First-principles data

Compound; Space group; System; Method; Result
AlSnS2; P3m1; -; r2SCAN+rVV10; N(EF) including spin-orbit coupling 0.13 per eV per atom
Nb6AlSn; Amm2; -; r2SCAN; "real part of the dielectric function at 633 nm -0.02; Im(ε) at 633 nm 26"
KGdCu₂F₈; I422; 155Gd Mössbauer effect; r2SCAN; "gadolinium isomer shift δIS (rel. to source in SmPd₃ matrix) 0.62 mm/s; quadrupolar coupling constant at the Gd nucleus 2.38 mm/s; electric field gradient Vzz at Gd 5.42 ×10²¹ V/m²; asymmetry parameter of the electric field gradient at Gd 0.00"
NiPt₂Zn₄; R3̄m; -; r2SCAN; formation enthalpy -0.42 eV atom⁻¹
Rh₃Cd₂In; P4/mmm; -; PBEsol; lowest zone-center optical phonon frequency (negative if imaginary) 97.01 cm-1
Y₂Co(SO₄)₂(TeO₃)₂; P1̄; -; r2SCAN+U; "VB effective density of states at room temperature 4e+20 per cm³; energy offset ΔE to the next same-spin valence band 0.15 eV; magnitude of the VBM offset between spin channels 0.14 eV"
YZr₅In₆; Immm; -; r2SCAN; "minimum zirconium–indium bond distance d_min 3.09 Å; minimum yttrium–indium bond distance d_min 3.19 Å"
hexagonal PtSn(101̄0) surface; -; sites: 2; the study of adsorption in the RPA (on RPBE's orbitals and structures); RPA energy of atop CO relative to its most stable non-atop site -0.08 eV